r2SCAN+rVV10 run on amorphous C:H (51 at.% C and 49 at.% H, ρ = 2.168 g/cm³) (remark: a learned potential made the glass; the glass is under strong stress) finished: k_min(300 K) in the Cahill-Pohl model = 2.1 W m-1 K-1, Cahill–Pohl κ_min in the high-temperature limit = 4.7 W m-1 K-1, longitudinal sound speed c_L = 12.1 km s⁻¹, transverse acoustic velocity = 6.45 km s⁻¹